Computed values

intermetallic GdFe₄Al₈ [I4/mmm, #139]; DFT (r2SCAN); smallest cell that fits diamond(001) within 2% 63 Å²; strain at the best simple match to diamond(001) 18.5 %